Crystal & Space group & Functional & Unit-cell volume [Å³] & Number of atoms in the cell & Volume per atom [Å³] \\
\hline
YbSe & Pm-3m & optB86b-vdW & 44.99 & 2 & 22.49 \\